First-principles data

Crystal, Symmetry, Theory, Result
TlAlPAs, P3m1, r2SCAN, volume of the conventional unit cell (4 atoms) 99.93 Å³
AgCuCdGeSe4, I-4, HSE06+D3, volume of the unit cell 380.2 Å³; number of atoms in the cell 16
NiCuAl2, Cmmm, EAM (force field), unit cell volume 395.9 Å³; number of formula units Z 6
Ir2MnSi, I4/mmm, r2SCAN, cell volume V 107.0 Å³; number of atoms in the cell 8
half-Heusler YPdBi, -, PBE, volume of the conventional unit cell 305.1 Å³; number of formula units Z 4
VOBr, Pmmn, r2SCAN+rVV10, unit cell volume 107.3 Å³; number of atoms in the cell 6
MoVS4, P-6m2, vdW-DF-cx, unit cell volume (Z = 1) 103.4 Å³
CrSi2, I4/mmm, SevenNet-l3i5 (machine-learned potential), unit cell volume 71.61 Å³; number of atoms in the cell 6
K2NiF4-type Sr2SnO4, I4/mmm, rigid-ion Morse (force field), conventional cell volume (Z = 2) 210.4 Å³
Sn3Ge5, P-43m, r2SCAN, unit cell volume 218.1 Å³; number of formula units Z 1; volume per atom 27.26 Å³
NiCu4, I4/mmm, r2SCAN, conventional cell volume (Z = 2) 111.9 Å³; volume per atom 11.19 Å³
Zr2Si, I4/mcm, PBEsol, cell volume (12 atoms) 226.0 Å³